First-principles data

compound	symmetry	theory	result
V2Ni5Ir	Pbam, No. 55	r2SCAN	energy above the ground-state hull 30 meV atom⁻¹; crystal binding energy relative to isolated atoms 5.21 eV/atom; electronic DOS g(E_F) 0.88 per eV per atom; bare Sommerfeld coefficient 16.64 mJ/(mol K²); ρ_calc 10.62 g/cm3; formation energy per atom including spin-orbit coupling -0.248 eV/atom
Ta2PdSe4S2	C2/m, No. 12	r2SCAN+rVV10	energy above the ground-state hull 6 meV atom⁻¹; crystal binding energy relative to isolated atoms 5.08 eV/atom; electronic DOS g(E_F) 0.16 per eV per atom; bare Sommerfeld coefficient 3.33 mJ/(mol K²); ρ_calc 7.37 g/cm3; formation energy per atom including spin-orbit coupling -0.847 eV/atom
VRh2Pt6	C2/m	r2SCAN	energy above the ground-state hull 41 meV atom⁻¹; crystal binding energy relative to isolated atoms 5.77 eV/atom; electronic DOS g(E_F) 1.01 per eV per atom; bare Sommerfeld coefficient 21.51 mJ/(mol K²); ρ_calc 17.94 g/cm3; formation energy per atom including spin-orbit coupling -0.253 eV/atom
Sc4ZrZn	P4/mmm, No. 123	r2SCAN	energy above the ground-state hull 59 meV atom⁻¹; crystal binding energy relative to isolated atoms 3.97 eV/atom; electronic DOS g(E_F) 1.07 per eV per atom; bare Sommerfeld coefficient 15.18 mJ/(mol K²); ρ_calc 4.11 g/cm3
Cu2NiSi	P4/mmm, No. 123	r2SCAN	energy above the ground-state hull 78 meV atom⁻¹; crystal binding energy relative to isolated atoms 4.45 eV/atom; electronic DOS g(E_F) 0.43 per eV per atom; bare Sommerfeld coefficient 4.04 mJ/(mol K²); ρ_calc 7.96 g/cm3
Sc2Mg3Al3	Pm, No. 6	r2SCAN	energy above the ground-state hull 77 meV atom⁻¹; crystal binding energy relative to isolated atoms 3.24 eV/atom; electronic DOS g(E_F) 0.51 per eV per atom; bare Sommerfeld coefficient 9.68 mJ/(mol K²); ρ_calc 2.59 g/cm3
V4Mo2Ru3	P-3m1	r2SCAN	energy above the ground-state hull 83 meV atom⁻¹; crystal binding energy relative to isolated atoms 5.63 eV/atom; electronic DOS g(E_F) 1.00 per eV per atom; bare Sommerfeld coefficient 21.33 mJ/(mol K²); ρ_calc 9.34 g/cm3
VCo3In2	P4/mmm, No. 123	r2SCAN	energy above the ground-state hull 102 meV atom⁻¹; crystal binding energy relative to isolated atoms 3.90 eV/atom; electronic DOS g(E_F) 0.56 per eV per atom; bare Sommerfeld coefficient 7.92 mJ/(mol K²); ρ_calc 9.00 g/cm3